{"formula": "monoclinic Ge2La2Ru", "sg": "C2/m, No. 12", "xc": "r2SCAN", "conventional cell volume (Z = 4) [Å³]": 476.2, "volume per atom [Å³]": 23.81}